[PBEsol] ordered In₀.₇₅Al₀.₂₅Sb (#38): volume of the conventional unit cell (16 atoms) = 530.5 Å³, volume per atom = 33.16 Å³
[SevenNet-0 (machine-learned potential)] Cd1 Nb2 Se6 (#136): conventional cell volume (Z = 2) = 471.1 Å³
[HSE06] In4 N1 P1 Sb2 (#38): volume of the conventional unit cell (16 atoms) = 430.5 Å³
[HSE06] Ag9 Pt1 (#47): unit-cell volume (10 atoms) = 173.6 Å³
[MACE-MPA-0 (machine-learned potential)] Ag2 Ge1 Mg1 Te4 (#5): unit-cell volume = 530.6 Å³, number of formula units Z = 2
[r2SCAN+rVV10] Al1 Te1 Y1 (#164): unit-cell volume (Z = 2) = 177.4 Å³
[r2SCAN+rVV10] Cr1 Cu1 P2 S6 (#14): volume of the unit cell (40 atoms) = 787.6 Å³
[r2SCAN-L] F6 Ga1 Tl1 (#148): unit cell volume (hexagonal axes) = 317.5 Å³, number of atoms in the cell = 24
[r2SCAN+rVV10] Hf1 Pb6 Sn2 Te13 Y2 (#2): unit cell volume (Z = 1) = 828.2 Å³
[r²SCAN] Ca2 K3 O6 Sb1 (#12): volume of the unit cell = 362.6 Å³, number of formula units Z = 2, volume per atom = 15.11 Å³
[HSE06] ordered ZnS₀.₈Te₀.₂ (#82): unit cell volume (20 atoms) = 430.9 Å³
[r²SCAN] Nb1 Ni5 (#65): volume of the conventional unit cell = 138.1 Å³, number of atoms in the cell = 12